We ran r2SCAN meta-GGA on LiScSiO4 (space group Pnma) and found that its density is 3.20 g/cm³, its energy above competing phases is -14 meV/atom and its cohesive energy is 6.32 eV/atom. When LaSbO<sub>4</sub> (space group C2/c) is calculated with r2SCAN meta-GGA, the density is 6.71 g/cm³, the energy above competing phases is 62 meV/atom and the cohesive energy is 5.49 eV/atom.